1. tetragonal Ca2In8Pd (P4/mmm), Ti substituting for Ca, 12.5% Ti: DFT (PBEsol) density of states within about 0.4 eV of the Fermi level 0.442 states/eV per atom
2. tetragonal F5LiU (I41/a): r2SCAN+U shifted to the HSE06 gap refractive index at long wavelengths 1.58, electronic permittivity 2.49, refractive index at 589 nm 1.59, birefringence at long wavelengths 0.015, birefringence at 589 nm 0.018, Abbe number 50
3. tetragonal F6K2Sb (P42/mnm): r2SCAN meta-GGA mean Bader charge (K) 0.91 e, mean Bader charge (Sb) 2.79 e, mean Bader charge (F) -0.77 e
4. tetragonal CaGa4Ir4La (P4/mmm): r2SCAN meta-GGA mean interband ε2 from 800 to 2500 nm 24
5. orthorhombic Cl2FGa (Pnna): r2SCAN+rVV10 shifted to the HSE06 gap refractive index at long wavelengths 1.61, electronic permittivity 2.60, refractive index at 589 nm 1.63, birefringence at long wavelengths 0.081, birefringence at 589 nm 0.087, Abbe number 46
6. Ag5Al2 (Immm): r2SCAN meta-GGA absorption of a small sphere in water (400 to 700 nm) 13 μm²/μm³, absorption of a small sphere in water (700 to 1350 nm) 2.7 μm²/μm³
7. orthorhombic CeN4Th2 (Pbam): r2SCAN meta-GGA distance to the next valence band 0.00 eV
8. wurtzite-stannite Cu2MgS4Si, Li substituting for Mg: r2SCAN with HSE06 band edges transition level above valence band (0/-1) 0.21 eV, transition level below conduction band (0/-1) 2.85 eV
9. tetragonal ClNdO (P4/nmm), Cl-on-O antisite defect, in the growth that favours it most: r2SCAN with HSE06 band edges (remark: further charges may be stable) formation energy with Fermi level in mid gap 0.18 eV
10. orthorhombic GePd2Y(010) (Pnma), YGe-terminated, with Pd beneath and, on the other side, Pd-terminated, with Pd beneath: r2SCAN meta-GGA mean surface energy 1.53 J/m², mean tensile surface stress averaged over directions 1.0 N/m
11. orthorhombic F3MgNa (Pnma): AM05 isotropic shear modulus 41.8 GPa, isotropic Young's modulus 104 GPa, isotropic Poisson's ratio 0.244, elastic constant C11 129 GPa, elastic constant C12 38.3 GPa, elastic constant C13 45.8 GPa; vs measured: shear modulus = 46.7 GPa (perovskite, 298 K, Voigt-Reuss-Hill average)
12. Zr4Ir (I4/m): r2SCAN meta-GGA field gradient Vzz (Zr) 4.67 ×10²¹ V/m², field gradient's asymmetry (Zr) 0.03, quadrupole coupling size (Zr) 19.9 MHz, highest NQR line (Zr) 5.96 MHz
13. tetragonal Mg2Pd9V (P4/mmm): r2SCAN meta-GGA nearest neighbours (Pd–Pd) 2.71 Å, nearest neighbours (V–Pd) 2.71 Å, nearest neighbours (Mg–Pd) 2.76 Å
14. tetragonal Ir3La2NiSb4 (P-4m2): r2SCAN meta-GGA nearest neighbours (Ir–Sb) 2.61 Å, nearest neighbours (Ni–Sb) 2.63 Å, nearest neighbours (La–Ni) 3.40 Å
15. ThSc2 (R-3m), (10-17) surface: r2SCAN meta-GGA surface energy 1.23 J/m²
16. orthorhombic Na2O4Se (Fddd): r2SCAN meta-GGA hole mass (along c) 4.4 m_e, hole mass (along b) 6.1 m_e, hole mass (along a) 14 m_e